DFT results

VNiAu (space group #107)
functional: r²SCAN
logarithmic volume derivative of the magnetic moment: 2.10
bulk modulus under hydrostatic loading: 179 GPa

Y2N (space group P-3m1)
functional: r²SCAN+rVV10
logarithmic volume derivative of the magnetic moment: 0.43
bulk modulus under hydrostatic loading: 83.1 GPa

EuPdIn2 (space group #63)
functional: r²SCAN
logarithmic volume derivative of the magnetic moment: 0.00
bulk modulus under hydrostatic loading: 61.8 GPa

Mn5CuAl6 (space group Cmmm)
functional: r²SCAN
logarithmic volume derivative of the magnetic moment: 1.04
bulk modulus under hydrostatic loading: 98.8 GPa

La2ScAs2 (space group #127)
functional: r²SCAN+rVV10
logarithmic volume derivative of the magnetic moment: 1.91
bulk modulus under hydrostatic loading: 73.2 GPa

HfVSe4 (space group #12)
functional: r²SCAN+rVV10
logarithmic volume derivative of the magnetic moment: 0.17
bulk modulus under hydrostatic loading: 29.8 GPa

Ca2CoIr3Ge4 (space group #115)
functional: r²SCAN
logarithmic volume derivative of the magnetic moment: 13.9
bulk modulus under hydrostatic loading: 129 GPa

CeAu4Zn2 (space group I4/mmm)
functional: r²SCAN
logarithmic volume derivative of the magnetic moment: 0.95
bulk modulus under hydrostatic loading: 111 GPa

Y3Co2Al7 (space group #166)
functional: r²SCAN
logarithmic volume derivative of the magnetic moment: 0.97
bulk modulus under hydrostatic loading: 94.6 GPa

Sr2Al (space group #12)
functional: r²SCAN
logarithmic volume derivative of the magnetic moment: -1.43
bulk modulus under hydrostatic loading: 19.0 GPa

Mn2Pd8Al (space group #12)
functional: r²SCAN
logarithmic volume derivative of the magnetic moment: 0.35
bulk modulus under hydrostatic loading: 163 GPa

Cu2V3Sb(PO4)6 (space group #1)
functional: r²SCAN+U
logarithmic volume derivative of the magnetic moment: -0.12
bulk modulus under hydrostatic loading: 90.9 GPa

Mg2MnPd9 (space group #123)
functional: r²SCAN
logarithmic volume derivative of the magnetic moment: 0.44
bulk modulus under hydrostatic loading: 148 GPa

Mn14FeCo (space group #123)
functional: r²SCAN
logarithmic volume derivative of the magnetic moment: 0.79
bulk modulus under hydrostatic loading: 75.0 GPa

Ba2Sr3Si4 (space group #14)
functional: r²SCAN
logarithmic volume derivative of the magnetic moment: -0.24
bulk modulus under hydrostatic loading: 33.6 GPa

Ba3Sc2TaO9 (space group #164)
functional: r²SCAN
logarithmic volume derivative of the magnetic moment: 0.45
bulk modulus under hydrostatic loading: 148 GPa